Computed values

* trirutile Al2O6Te: r2SCAN mh* (ab plane) 1.2 m0, c-axis hole effective mass 1.8 m0
* C13H12O5 in P2_1: r2SCAN+rVV10 hole effective mass along b 9.4 m0, effective mass of holes at 7° to the c-axis 36 m0
* Ga2O6SiSr in C2/c: r2SCAN effective hole mass along a direction 12° from the a axis 1.7 m0, hole effective mass along b 3.8 m0, m* of holes at 12° from the normal to (001) 4.4 m0
* Zn4MnS5 in Cm: r2SCAN effective hole mass along a direction 19° from the a axis 0.66 m0, m* of holes at 19° from the normal to (001) 1.4 m0, hole effective mass along b 3.7 m0
* C5H5O2N3 in P2_1/m: r2SCAN+rVV10 effective mass of holes at 6° to the c-axis 2.2 m0, hole effective mass along b 3.5 m0, hole effective mass at 6° from the normal to the bc plane 7.6 m0
* BaAg2OsBr8 in P-1: r2SCAN+rVV10 m* of holes at 7° from the normal to (001) 2.1 m0, effective mass of holes in a direction inclined at 7° to [110] 3.9 m0, effective mass of holes in a direction inclined at 3° to [1−10] 25 m0
* LaLiNp2O8 in Cmmm: r2SCAN hole eff. mass (a direction) 21 m0, hole effective mass along b 36 m0
* O4SbTa in Pnna: r2SCAN c-axis hole effective mass 2.8 m0, hole effective mass along b 3.0 m0, hole eff. mass (a direction) 3.2 m0